At the r2SCAN level, NiRh7 (space group Fm-3m, No. 225) shows an ε″ (interband, 3 eV) of 14 and an ε″ (interband, 5 eV) of 4.0.

At the r2SCAN level, Y5CuZn4 (space group P4/mmm, No. 123) shows an average interband dielectric loss factor ε″ over the 800–2500 nm band of 19.

At the HSE06 level, AmAt2·2H2O (space group C2/c, No. 15) shows a calculated band-gap energy of 1.81 eV.

At the SCAN0 level, Ag2CdSnTeS2Se (space group Cm, No. 8) (-1.2% uniaxial strain along [010]) shows a calculated band-gap energy of 1.54 eV.

According to HSE06, TiPo2O6 (space group Pbcn, No. 60) has a magnetization M of 0.00 Bohr magnetons per atom.

At the r2SCAN level, Hf2Ni2GaSb (space group I-42d) shows an electron eff. mass (ab plane) of 0.51 m₀ and an effective mass of electrons along the crystallographic c axis of 1.0 m₀.

According to r2SCAN, CuSc2O (space group R3m, No. 160) (+3% biaxial strain in the (0001) plane) has a lowest zone-center optical phonon frequency (negative if imaginary) of 146.1 cm-1.

According to r²SCAN+U, Ba3CrO5(100) surface (space group I4/mcm, No. 140) (terminated by Ba over 2 O) (remark: The ionisation energy lies outside the usual range, so it may be wrong) has a tensile surface stress τ averaged over in-plane directions of 0.5 N/m.

At the r2SCAN level, K3Ho(PO4)2 (space group P21/m) shows a bulk modulus divided by modulus of rigidity of 1.73, a P-wave velocity V_P of 5.20 km/s, a transverse acoustic velocity of 2.97 km/s, a mean sound speed of 3.30 km/s, a Θ_D of 410 K and a κ_min of 1.1 W/m·K.

According to r²SCAN shifted to the HSE06 gap, CaGeSe2 (space group Pmc2_1, No. 26) has a refractive index in the long-wavelength limit of 3.38, an optical dielectric constant of 11.4, a n(589 nm) of 3.73, an optical anisotropy Δn in the long-wavelength limit of 0.823, a birefringence value (Δn) at λ = 589 nm of 0.912 and a direct absorption onset at α = 1 μm⁻¹ of 1.02 eV.

At the r2SCAN level, Sr3TaO6 (space group P2_1/c, No. 14) shows a shear modulus of elasticity of 45.8 GPa, a Young's modulus of elasticity of 120 GPa, a Poisson ratio (ν) of 0.31, a theoretical density of 5.88 g/cc, a bulk modulus B of 105 GPa and a universal anisotropy factor A_U of 0.36.

According to r2SCAN, Ti3Si2 (space group P4/mbm, No. 127) has a hyperbolic window width ΔE of 0.00 eV, a chroma C* of 3, a L* of 75, a red–green coordinate a* of 2, a b* value of 1 and a smallest principal value of ħω_p of 2.97 eV.